Simulation summary

WReS3Te [P3m1] by PBE+D3(BJ) -> unit cell volume (6 atoms) 114.9 Å³, volume per atom 19.14 Å³
CaBeAsF [P4/nmm] by r²SCAN -> unit-cell volume (Z = 2) 124.1 Å³
AlGaCdSTeSe2 [P1] by TM -> unit cell volume 182.7 Å³, number of formula units Z 1
PbTlKS2 [C2/m] by r2SCAN+rVV10 -> volume of the unit cell 617.0 Å³, number of atoms in the cell 20
Ga2TeS [R3m] by r²SCAN -> cell volume (hexagonal axes, 12 atoms) 265.2 Å³
GaNb2PbSb2 [P-4m2] by PET-OMat-S (machine-learned potential) -> unit cell volume (6 atoms) 128.1 Å³, volume per atom 21.35 Å³
R-niobium pentoxide by MACE-MPA-0 (machine-learned potential) -> unit cell volume (14 atoms) 206.1 Å³
ytterbium dihydride [Pnma] by MACE-MPA-0+D3(BJ) (machine-learned potential) -> unit-cell volume 129.1 Å³, number of formula units Z 4
CuAu-type In0.5Ga0.5P by WC -> unit cell volume (4 atoms) 92.45 Å³, volume per atom 23.11 Å³
MgMnCuPt [F-43m] by LDA (remark: not the ground state) -> cell volume 219.0 Å³, number of atoms in the cell 16
SrCP2 [R-3m] by r²SCAN -> cell volume V (hexagonal axes) 370.0 Å³, number of atoms in the cell 12
Ag3Ni4 [I4/mmm] by PBEsol -> unit cell volume (14 atoms) 183.2 Å³
Rh4NiAu [P4/mmm] by r2SCAN-L -> conventional cell volume 85.17 Å³, number of formula units Z 1
CuPI5 [P-1] by r2SCAN+rVV10 -> unit-cell volume (42 atoms) 1530 Å³
AlZn4CuMg4Si10P20 [I-4] by r²SCAN -> unit cell volume (80 atoms) 1569 Å³
ordered AgGa0.5Al0.5O2 [P-6m2] by PBEsol -> cell volume V (16 atoms) 182.9 Å³